dipotassium ditungstate (space group P21/c); hybrid DFT (HSE06); theoretical lowest direct bandgap 4.45 eV; theoretical band gap with SOC 3.80 eV; theoretical direct band gap with SOC 4.42 eV
V2Ta4Si3C3 (space group C2/c); DFT (r2SCAN); cell volume per atom 12.8 Å^3/atom
Zr6GeBi2 (space group P-62m), P-62m chemical order, 50% hetero-pairs; DFT (PBEsol); DOS within ~0.4 eV of EF 0.679 states/eV per atom
NbLaRa2O6 (space group C2/m); DFT (r2SCAN); energy separation between the two highest valence bands 0.01 eV